First-principles data

Crystal; Symmetry; Theory; Result
hexagonal Ti2InN(0001) on cubic zirconia(111); -; r²SCAN+rVV10; "shortest interfacial contact distance 2.01 Å; interface dipole potential 1.31 eV"
MgBe3P2N6; P1; DFT (PBEsol); heat of formation -1.10 eV per atom